DFT results

triclinic V₂Mg₂O₇, nitrogen dopant on an oxygen site, 2i position, fractional coordinates 0.29, 0.58, 0.04; r2SCAN with HSE06 band edges (remark: further charges may be stable); zero-phonon line for electron capture in charge state 0: 2.44 eV; d_FC (electron capture, initial charge state 0): 1.13 eV; mean phonon energy E_ph for capture of an electron by the 0 charge state: 70 meV; lower bound on the Huang–Rhys factor S for electron capture in charge state 0: 16.1; classical activation energy for non-radiative electron capture by a centre of charge 0: 0.38 eV; PL band maximum ħω_max for radiative capture of a CBM electron in charge state 0: 1.31 eV
ZnMgO₂ (P3m1), magnesium-site vacancy; r2SCAN with HSE06 band edges; zero-phonon line for electron capture in charge state -1: 1.33 eV; d_FC (electron capture, initial charge state -1): 0.75 eV; mean phonon energy E_ph for capture of an electron by the -1 charge state: 60 meV; lower bound on the Huang–Rhys factor S for electron capture in charge state -1: 12.6; classical activation energy for non-radiative electron capture by a centre of charge -1: 0.11 eV; PL band maximum ħω_max for radiative capture of a CBM electron in charge state -1: 0.58 eV
Ta₃YN₆ (P2₁/m), yttrium-site vacancy; r2SCAN with HSE06 band edges (remark: further charges may be stable); zero-phonon line energy E_ZPL for capture of a hole by the defect with charge +2: 1.10 eV; classical barrier height E_b for nonradiative h⁺ capture at q = +2: 0.00 eV
GaZn₃AgS₅ (P1), sulfur-site vacancy, site at 0.1 0.13 0.4, multiplicity 1, Wyckoff letter a; r2SCAN with HSE06 band edges (remark: further charges may be stable); zero-phonon line for electron capture in charge state +2: 1.44 eV; d_FC (electron capture, initial charge state +2): 1.10 eV; mean phonon energy E_ph for capture of an electron by the +2 charge state: 19 meV; classical activation energy for non-radiative electron capture by a centre of charge +2: 0.03 eV
rock-salt BaSe, barium-site vacancy; r2SCAN+rVV10 with HSE06 band edges; zero-phonon line for electron capture in charge state -1: 1.88 eV; d_FC (electron capture, initial charge state -1): 0.35 eV; mean phonon energy E_ph for capture of an electron by the -1 charge state: 15 meV; lower bound on the Huang–Rhys factor S for electron capture in charge state -1: 23.1; classical activation energy for non-radiative electron capture by a centre of charge -1: 1.67 eV; PL band maximum ħω_max for radiative capture of a CBM electron in charge state -1: 1.53 eV
Sr3P4 (Fdd2), Se on P's site, site 16b at 0.09 0.17 0.99; r2SCAN+rVV10 with HSE06 band edges; zero-phonon line for electron capture in charge state +1: 0.91 eV; d_FC (electron capture, initial charge state +1): 0.62 eV; mean phonon energy E_ph for capture of an electron by the +1 charge state: 21 meV; lower bound on the Huang–Rhys factor S for electron capture in charge state +1: 30.3; classical activation energy for non-radiative electron capture by a centre of charge +1: 0.03 eV
Al₂La₄O₉ (P2₁/c), zirconium dopant on a lanthanum site, 4e site (0.47, 0.58, 0.19); r2SCAN with HSE06 band edges; zero-phonon line energy E_ZPL for capture of a hole by the defect with charge 0: 5.11 eV; structural relaxation energy after a defect of charge 0 captures a hole: 1.24 eV; mean energy of the phonons coupled to hole capture by a centre of charge 0: 59 meV; HR factor S, lower limit (h⁺ capture, charge state 0): 20.8; classical barrier height E_b for nonradiative h⁺ capture at q = 0: 3.04 eV; luminescence peak if a centre of charge 0 captures a hole radiatively: 3.88 eV
AlMg₂AgTe₄ (I-42m), silicon dopant on an aluminum site; r2SCAN+rVV10 with HSE06 band edges; zero-phonon line energy E_ZPL for capture of a hole by the defect with charge 0: 1.68 eV; structural relaxation energy after a defect of charge 0 captures a hole: 0.32 eV; mean energy of the phonons coupled to hole capture by a centre of charge 0: 21 meV; HR factor S, lower limit (h⁺ capture, charge state 0): 15.7; classical barrier height E_b for nonradiative h⁺ capture at q = 0: 1.44 eV; luminescence peak if a centre of charge 0 captures a hole radiatively: 1.36 eV